{"compound": "RuMo₂Se₄", "space_group": "No. 2", "method": "HSE06+SOC", "undoped Seebeck coefficient with scattering by density of states (600 K) [μV/K]": 390, "undoped Seebeck coefficient with scattering by density of states (900 K) [μV/K]": 293}
{"compound": "zircon-type HfSiO₄", "system": "Alᵢ migration, q=+3", "method": "r2SCAN meta-GGA", "migration barrier (along [0 0 1]) [eV]": 0.55, "upper bound on the migration barrier (in all three dimensions) [eV]": 2.12}
{"compound": "BaLaZn₁₀", "space_group": "No. 47", "method": "r2SCAN meta-GGA", "electrons per atom (filled shells, Zn 3d)": 10, "band centre from the Fermi level (filled shells, Zn 3d) [eV]": -7.55}
{"compound": "VHg₂", "space_group": "No. 139", "method": "GGA-PBEsol", "net magnetic moment [μB/atom]": 0.00}
{"compound": "Er₂TeS₂", "space_group": "No. 71", "system": "(103) surface", "method": "r2SCAN+rVV10", "surface energy [J/m2]": 0.67}
{"compound": "Cr3B7O13I", "space_group": "F-43c", "system": "at 600 K", "method": "r2SCAN+U", "frequency below which heat is carried (50%) [cm-1]": 75, "frequency below which heat is carried (90%) [cm-1]": 652}
{"compound": "VOCl", "space_group": "No. 59", "method": "r2SCAN+U+rVV10", "electron mass (along b) [m_e]": 2.4, "electron mass (along a) [m_e]": 4.7}
{"compound": "Mn₂Au₈In", "space_group": "No. 12", "method": "r2SCAN meta-GGA", "states at the Fermi level per eV per atom of its element (Mn 3d)": 0.26, "states at the Fermi level per eV per atom of its element (Au 5d)": 0.063, "states at the Fermi level per eV per atom of its element (In 5s)": 0.12, "states at the Fermi level per eV per atom of its element (In 5p)": 0.36}
{"compound": "Cr₆MnFe", "space_group": "No. 123", "method": "r2SCAN meta-GGA", "net magnetic moment [μB/atom]": 0.14}
{"compound": "MgAuAs", "space_group": "No. 62", "method": "r2SCAN+rVV10", "shear modulus [GPa]": 28, "Young's modulus [GPa]": 76}
{"compound": "CaVAs₂O₈", "space_group": "No. 12", "method": "r2SCAN meta-GGA", "net magnetic moment [μB/atom]": 0.08}
{"compound": "Pb₆AmF₁₅", "space_group": "No. 160", "method": "r2SCAN meta-GGA", "electrons per atom (filled shells, Pb 6s)": 1.9, "band centre from the valence band top (filled shells, Pb 6s) [eV]": -5.98, "electrons per atom (filled shells, Pb 6p)": 0.7, "band centre from the valence band top (filled shells, Pb 6p) [eV]": -4.99, "electrons per atom (filled shells, Am 6d)": 0.9, "band centre from the valence band top (filled shells, Am 6d) [eV]": -5.34}
{"compound": "monoclinic HfO₂", "system": "Hf-site Si complexed with O-site N (Si_Hf–N_O)", "method": "HSE06 hybrid DFT", "remark": "some electrons of N_O–Si_Hf(-2) may be the host's own; some electrons of N_O–Si_Hf(-3) may be the host's own", "transition level above valence band (-2/-3) [eV]": 5.48, "transition level below conduction band (-2/-3) [eV]": 0.21}
{"compound": "Y₃Co₄Ni₂", "space_group": "No. 187", "method": "r2SCAN meta-GGA", "resistivity times mean free path along worst axis [×10⁻¹⁶ Ω m²]": 71.2, "spin polarisation of current [%]": 10}
{"compound": "V5Ni", "space_group": "P2/m", "system": "+1.5% biaxial strain in the (001) plane, other dimensions held", "method": "MEAM (force field)", "lowest optical phonon at the zone centre (negative if imaginary) [cm⁻¹]": 114.5}
{"compound": "Tl₂CaCl₄", "space_group": "No. 61", "method": "r2SCAN+rVV10", "formation energy [eV/atom]": -1.87}
{"compound": "Pd₁₂Pt₃Al", "space_group": "No. 123", "method": "r2SCAN meta-GGA", "states at the Fermi level [per eV per atom]": 1.40}
{"compound": "ZnSb₂", "space_group": "No. 92", "system": "temperature: 600, bands: hse06, carriers: holes, doping: 19", "method": "AMSET without the carriers' screening of phonons (r2SCAN's bands fitted to HSE06's, with spin-orbit coupling)", "rate at which polar phonons scatter holes in the pure crystal at 600 K [per ps]": 12.9, "Seebeck coefficient with 10¹⁹ holes per cm³ at 600 K by AMSET [μV/K]": 355}
{"compound": "a-Ge₅₀Se₃₁Te₁₉", "method": "r2SCAN+rVV10", "remark": "a learned potential made the glass", "density [g/cm³]": 5.09}
{"compound": "CaMgZnF₆", "space_group": "No. 163", "system": "Mg–Zn antisite pair, charge: 0", "method": "r2SCAN meta-GGA", "energy to exchange two nearby atoms [eV]": 0.00}
{"compound": "Sc₂IrPd", "space_group": "No. 123", "method": "r2SCAN meta-GGA", "field gradient Vzz (Sc) [×10²¹ V/m²]": -0.68, "field gradient's asymmetry (Sc)": 0.00, "quadrupole coupling size (Sc) [MHz]": 3.59, "highest NQR line (Sc) [MHz]": 0.770, "field gradient's asymmetry (Pd)": 0.00}
{"compound": "CoAlSi", "space_group": "No. 11", "method": "r2SCAN meta-GGA", "quadrupole coupling size (Al) [MHz]": 10.9, "highest NQR line (Al) [MHz]": 2.92, "field gradient Vzz (Si) [×10²¹ V/m²]": -4.51, "field gradient's asymmetry (Si)": 0.88}
{"compound": "double perovskite Sr₂NiMoO₆", "space_group": "No. 87", "system": "(100) surface, on: cation", "method": "r2SCAN meta-GGA", "remark": "with the H2O split", "adsorption energy of H2O on a metal or metalloid ion [eV]": -2.13}
{"compound": "Sr₂Sn", "space_group": "No. 62", "method": "r2SCAN meta-GGA", "density [g/cm³]": 4.25, "energy above competing phases [meV/atom]": -65, "cohesive energy [eV/atom]": 3.02, "experiment": "density = 4.29 g/cm³ (NiSiTi type, X-ray diffraction)"}
{"compound": "Mn₅Ga₂Ge", "space_group": "No. 119", "system": "biaxially strained by +2% in the (001) plane, cell otherwise fixed", "method": "r2SCAN meta-GGA", "remark": "not the ground state", "density of states within about 0.4 eV of the Fermi level [states/eV per atom]": 0.729, "largest spin moment on one atom [μB]": 3.968, "energy relative to the unstrained cell [meV/atom]": 5.498, "mean in-plane stress, positive in tension [GPa]": 2.858}
{"compound": "CuSnAsS4", "space_group": "Imma", "system": "electrons", "method": "HSE06+SOC", "highest power factor over relaxation time (with a coefficient of at least 100 microvolt per K, 300 K) [×10¹⁰ W/(m K² s)]": 5.1}
{"compound": "WMn₃B₄", "space_group": "No. 6", "method": "r2SCAN meta-GGA", "formation energy [eV/atom]": -0.44}
{"compound": "Y₃Ni₄", "space_group": "No. 71", "method": "r2SCAN meta-GGA", "colour CIELAB (L*)": 81, "colour CIELAB (a*)": 1, "colour CIELAB (b*)": 2, "colour CIELAB (C*)": 2}
{"compound": "La₂NTeF", "space_group": "No. 119", "method": "r2SCAN meta-GGA", "largest shear thickness coupling k2 [%]": 5.5, "largest clamped film e31f [C/m²]": 0.82, "largest harvesting figure [GPa]": 2.1}
{"compound": "Fe(110)/scheelite-type BaWO₄(101)", "method": "r2SCAN+rVV10", "remark": "this method failed a lab check: a work of adhesion's change between two substrates", "work of separation [J/m²]": 0.670, "work of adhesion (at most twice the metal's surface energy) [J/m²]": 0.675, "contact angle [degrees]": 140}
{"compound": "cubic AlP(110) deposited on rhombohedral Ba₃Nb₂O₈(0001)", "method": "r2SCAN+rVV10", "work of separation [J/m²]": 0.285, "shortest distance across [Å]": 3.34, "interface dipole [eV]": 0.778}
{"compound": "Y₆RuRh₅", "space_group": "No. 65", "system": "(010) surface, 21.5 Å thick film", "method": "HSE06 hybrid DFT", "remark": "doubtful: it includes the strain energy of another functional's geometry", "surface energy [J/m2]": 1.44}